Formula; Symmetry; System; Functional; Result
Rb3VCl6; No. 15; -; r2SCAN+U+rVV10; "elastic constant (C44) 11.2 GPa; elastic constant (C55) 10.9 GPa; elastic constant (C66) 10.1 GPa; elastic constant (C15) -0.3 GPa; elastic constant (C25) 1.1 GPa; elastic constant (C35) 1.2 GPa"
ScBiO2; R-3m; on the lattice of LuBiO2; HSE06; density of states within about 0.2 eV of the Fermi level 0.095 states/eV per atom
CaNi2O4; No. 62; -; r2SCAN+U; states at the Fermi level 0.28 per eV per atom
film of hexagonal CuS(0001) on rhombohedral CaUO4(01-12); -; -; r2SCAN+rVV10; shortest distance across 1.96 Å